Simulation summary

According to r2SCAN+D3(BJ)-ATM, InV$_{2}$ (Cmcm) has a cell volume V of 186.9 Å³ and a number of formula units Z of 4.

According to HSE03, AgZrHf (P4/nmm) has a cell volume V (Z = 2) of 126.6 Å³.

At the r2SCAN level, CdCa$_{3}$O$_{4}$ (Pm-3m) shows a cell volume V of 108.5 Å³, a number of atoms in the cell of 8 and a volume per atom of 13.56 Å³.

According to HSE06, NiCoBaAs$_{2}$ (I-4m2) (remark: doubtful: it relaxed to a cell whose proportions differ from the given one's by over 8%) has a cell volume V (Z = 2) of 203.6 Å³.